DFT results

rigid-ion Morse (force field) run on Zr2TiO6 (P42/mnm) finished: unit-cell volume (Z = 2) = 215.7 Å³
PET-OMat-S (machine-learned potential) run on Sr2AuAl (R3m) finished: unit cell volume (hexagonal axes) = 428.9 Å³, number of atoms in the cell = 12
r2SCAN run on BaSrZn4 (Imm2) finished: unit-cell volume = 295.9 Å³, number of formula units Z = 2, volume per atom = 24.66 Å³
EAM (force field) run on Co3NiPt4 (I4/mmm) finished: volume of the unit cell (Z = 2) = 205.1 Å³
EAM (force field) run on CoAg8 (I4/mmm) finished: unit cell volume = 296.0 Å³, number of atoms in the cell = 18
PBEsol run on In4Ga3P3As4 (R3m) finished: volume of the conventional unit cell (hexagonal axes, Z = 3) = 1035 Å³, volume per atom = 24.64 Å³
r2SCAN run on La3MnAl3Si2 (P-62m) finished: cell volume (Z = 1) = 201.1 Å³, volume per atom = 22.34 Å³
HSE06 run on Co4PdSi5 (P4/m) (remark: doubtful) finished: unit-cell volume (10 atoms) = 111.5 Å³